Compound	Symmetry	Method	Result
KPuTiO6	P-31c	r2SCAN	electron density-of-states effective mass 23 m_0; CB effective density of states at 300 K 2.8e+21 cm^-3; separation between the lowest conduction band and the next one of the same spin 0.00 eV; effective mass of a hole (m*_h) 10 m_0; hole DOS effective mass 6.6 m_0; VB effective density of states at 300 K 4.3e+20 cm^-3
K2MgBr2Cl2	#139	r²SCAN+rVV10	electron density-of-states effective mass 0.38 m_0; CB effective density of states at 300 K 5.8e+18 cm^-3; gap to the next-higher conduction band 0.83 eV; effective mass of a hole (m*_h) 2.3 m_0; hole DOS effective mass 4.9 m_0; VB effective density of states at 300 K 2.7e+20 cm^-3
cadmium tellurate (CdTeO4)	#13	r2SCAN	electron density-of-states effective mass 0.27 m_0; CB effective density of states at 300 K 3.4e+18 cm^-3; gap to the next-higher conduction band 3.20 eV; effective mass of a hole (m*_h) 2.2 m_0; hole DOS effective mass 2.0 m_0; VB effective density of states at 300 K 7.3e+19 cm^-3
TlCoF5	#15	r²SCAN+U	electron density-of-states effective mass 0.58 m_0; CB effective density of states at 300 K 1.1e+19 cm^-3; separation between the lowest conduction band and the next one of the same spin 1.16 eV; hole DOS effective mass 22 m_0; VB effective density of states at 300 K 2.6e+21 cm^-3; E(VB) − E(VB−1) in the spin channel of the valence-band maximum 0.00 eV
Cs2NaLuF6	#225	r2SCAN	electron density-of-states effective mass 0.45 m_0; CB effective density of states at 300 K 7.7e+18 cm^-3; gap to the next-higher conduction band 1.02 eV; hole DOS effective mass 49 m_0; VB effective density of states at 300 K 8.5e+21 cm^-3; energy offset between the first and second valence bands 0.00 eV
CaMgSnAs2	#36	r²SCAN+rVV10	electron density-of-states effective mass 0.94 m_0; CB effective density of states at 300 K 2.3e+19 cm^-3; gap to the next-higher conduction band 0.00 eV; effective mass of a hole (m*_h) 0.66 m_0; hole DOS effective mass 1.1 m_0; VB effective density of states at 300 K 2.8e+19 cm^-3
Ba3CoMn2O9	#12	r²SCAN+U	electron density-of-states effective mass 7.6 m_0; CB effective density of states at 300 K 5.3e+20 cm^-3; separation between the lowest conduction band and the next one of the same spin 0.60 eV; effective mass of a hole (m*_h) 3.0 m_0; hole DOS effective mass 4.2 m_0; VB effective density of states at 300 K 2.2e+20 cm^-3
Na3InAs2	#14	r2SCAN	electron density-of-states effective mass 0.10 m_0; CB effective density of states at 300 K 8e+17 cm^-3; gap to the next-higher conduction band 0.71 eV; effective mass of a hole (m*_h) 0.59 m_0; hole DOS effective mass 0.95 m_0; VB effective density of states at 300 K 2.3e+19 cm^-3
NaHfAsSe	R3m	r2SCAN	electron density-of-states effective mass 2.5 m_0; CB effective density of states at 300 K 9.8e+19 cm^-3; gap to the next-higher conduction band 2.07 eV; effective mass of a hole (m*_h) 0.38 m_0; hole DOS effective mass 1.0 m_0; VB effective density of states at 300 K 2.5e+19 cm^-3
Mg3Sc2UN6	#12	r2SCAN	electron density-of-states effective mass 4.3 m_0; CB effective density of states at 300 K 2.3e+20 cm^-3; gap to the next-higher conduction band 0.61 eV; effective mass of a hole (m*_h) 1.9 m_0; hole DOS effective mass 3.6 m_0; VB effective density of states at 300 K 1.7e+20 cm^-3
CsPuHCl6	P1	r²SCAN+rVV10	electron density-of-states effective mass 18 m_0; CB effective density of states at 300 K 2e+21 cm^-3; separation between the lowest conduction band and the next one of the same spin 0.26 eV; separation between the spin-up and spin-down conduction band minima 1.01 eV; effective mass of a hole (m*_h) 11 m_0; hole DOS effective mass 6.4 m_0
ammonium pentazolate (NH4N5)	#54	r²SCAN+rVV10	electron density-of-states effective mass 4.0 m_0; CB effective density of states at 300 K 2e+20 cm^-3; gap to the next-higher conduction band 0.00 eV; effective mass of a hole (m*_h) 2.3 m_0; hole DOS effective mass 9.7 m_0; VB effective density of states at 300 K 7.6e+20 cm^-3